First-principles data

When electrons in HgBeTe2 (space group Cm) is calculated with r2SCAN with spin–orbit coupling (remark: The undoped crystal's own electrons and holes change the coefficient by 10 μV/K or more up to 10¹⁸ per cm³ at 900 K, and the second set's often at heavier doping and lower temperature too. Those values hang on the gap, and on giving electrons and holes the same relaxation time. r2SCAN usually makes a gap too narrow. HSE06 gives these bands a gap of 1.37 eV), the absolute Seebeck coefficient S(T = 600 K) at doping level N = 1e+18 cm⁻³ is -598 μV/K, the absolute Seebeck coefficient S(T = 600 K) at doping level N = 1e+19 cm⁻³ is -402 μV/K, the absolute Seebeck coefficient S(T = 600 K) at doping level N = 1e+20 cm⁻³ is -218 μV/K and the absolute Seebeck coefficient S(T = 600 K) at doping level N = 1e+21 cm⁻³ is -73 μV/K.
When KMnF3 (space group I4/mcm) is calculated with r2SCAN with spin–orbit coupling, the magnetocrystalline anisotropy energy is 0.0008 meV per magnetic atom.
We ran vdW-DF3-opt2 on Mg2ScCu (space group I4/mmm, No. 139) and found that its theoretical band-gap energy is 0.0 eV.
We ran MACE-MPA-0 (machine-learned potential) on AgNbMoAl (space group P4mm, No. 99) and found that its formation energy per atom is 0.1 eV/atom.
When valence-band holes in ordered Mg0.5Zn0.5O (space group I-42d, No. 122) is calculated with HSE06 with spin–orbit coupling, the largest ratio of power factor to scattering time at 300 K is 27 ×10¹⁰ W/(m K² s), the largest ratio of power factor to scattering time at 600 K is 55 ×10¹⁰ W/(m K² s) and the largest ratio of power factor to scattering time at 900 K is 68 ×10¹⁰ W/(m K² s).
We ran DFT-HSE06 on CaAg2InCl8 (space group P2/m) and found that its theoretical lowest direct bandgap is 0.73 eV.
When Mg2Ni4C (space group I41/amd) is calculated with DFT-r2SCAN, the theoretical band-gap energy is 0.0 eV.
When CaSn2Br6 (space group C2/m, No. 12) is calculated with DFT-HSE06, the theoretical band-gap energy is 3.2 eV.
We ran DFT-r2SCAN on Sc2MnNi3 (space group P6_3/mmc, No. 194) and found that its average volume per atom is 14 Å3/atom.
We ran DFT-r2SCAN on ScZr4S8 (space group R-3m) and found that its Re(ε) at 633 nm is 4.1 and its optical dielectric constant (imaginary part, 633 nm) is 2.3.
When CuAu3Al (space group C2/m, No. 12) is calculated with DFT-r2SCAN, the density of states at the Fermi energy is 0.29 per eV per atom.
When Ca2Au3Ga4Bi (space group P-4m2) is calculated with DFT-r2SCAN, the CIELAB lightness L* is 81, the CIELAB a* (+ red, − green) is 1, the CIE b* is 2 and the colour coordinate C* (CIELAB) is 2.
We ran DFT-r2SCAN on K2AlH4F (space group P4/mmm, No. 123) and found that its conduction-band effective mass parallel to the ab plane is 0.46 m0 and its electron m* (∥ c) is 0.90 m0.
Measurements on Li2Sr2Al(PO4)3 (monoclinic) find a density of 3.531 g/cm³ (calculated from X-ray cell). We ran DFT-r2SCAN on Li2Sr2Al(PO4)3 (space group P2_1/c, No. 14) and found that its E above hull is 0.0 meV per atom, its E_coh per atom is 5.65 eV/atom and its volumetric mass density is 3.55 g/cc.
When ZnIn3AsSe4 (space group P1, No. 1) is calculated with r2SCAN with spin–orbit coupling, the spin-orbit splitting energy Δ0 of the valence band is 0.36 eV, the spin splitting of the valence band is 6 meV, the coefficient α of the SOC-induced valence-band spin splitting is 0.29 eV Å, the spin-splitting energy ΔE (CB) is 0.00 meV and the CB spin-splitting coefficient α is 0.07 eV Å.
We ran HSE06 with spin–orbit coupling on valence-band holes in Ba3Ta2S8 (space group P2/m, No. 10) and found that its absolute Seebeck coefficient S(T = 900 K) at doping level N = 1e+18 cm⁻³ is 646 μV/K, its absolute Seebeck coefficient S(T = 900 K) at doping level N = 1e+19 cm⁻³ is 450 μV/K, its absolute Seebeck coefficient S(T = 900 K) at doping level N = 1e+20 cm⁻³ is 259 μV/K and its absolute Seebeck coefficient S(T = 900 K) at doping level N = 1e+21 cm⁻³ is 118 μV/K.